Simulation summary

zirconium indium carbide (Zr$_{3}$InC) (space group Pm$\bar{3}$m, No. 221) was studied in HSE03, where its volume of the unit cell equals 94.40 Å³ and its number of formula units Z equals 1.
Cs4AsS5 (space group C2/m) was studied in r²SCAN, where its volume of the unit cell equals 1476 Å³ and its number of formula units Z equals 4.
Within B1WC, Sr4CaO5 (space group I4/m) is found to have a volume of the unit cell (20 atoms) of 322.6 Å³ and a volume per atom of 16.13 Å³.
intermetallic MgY$_{2}$Al (space group Fm$\bar{3}$m, No. 225) was studied in WC, where its volume of the unit cell equals 386.6 Å³ and its number of formula units Z equals 4.